r2SCAN+rVV10 predicts that Cu<sub>Mn</sub> (site 3 of 3) in La<sub>2</sub>Mn<sub>3</sub>RhP<sub>4</sub> [P-4m2] (on 1 of 9 sublattice sites) (remark: doubtful: the cells may be in different spin or electronic states, so their differences needn't come from the stated change) has a substitutional energy of -2.0 eV.